Simulation summary

With DFT-PBEsol, we obtain for the (100) surface of Sc4SiTe3 [I4/mmm] (5.7 Å film) a DOS near E_F (about ±0.2 eV) of 0.591 states/eV per atom.
Calculations on rock-salt TaC [Fm-3m] with PBEsol+SOC yield a bulk resistivity at room temperature of 15.0 μΩ cm. Experiment gives it a resistivity of 30 μΩ cm (NaCl type).